DFT results

Compound	Space group	Case	Method	Remark	Energy of formation [eV per atom]	measured
Zr₉In₆N₁₃	R3m	-	DFT-r2SCAN	-	-1.32	-
As₂S₂.₈₃₃O₀.₁₆₇	P2₁/c	random solid solution	r2SCAN+rVV10	-	-0.21	-
Ge₆MoWCo₄	I4/mmm	-	DFT-r2SCAN	-	0.26	-
Ga₄Pt₃Sr	P4/mmm	-	BEEF-vdW	-	-0.70	-
zinc-blende ZnSe	F-43m	-	DFT-r2SCAN	-	-0.85	formation enthalpy -163.2 kJ/mol (zincblende, 300 K)
LuCd₄O₁₀B₃	Cm	-	rVV10	-	-2.17	-
NpRbTeSe	R3m	-	r2SCAN+rVV10	-	-1.58	-
CuSc₃SiSe₇	P6₃	-	N12	doubtful: it includes the strain energy of another functional's geometry	-1.02	-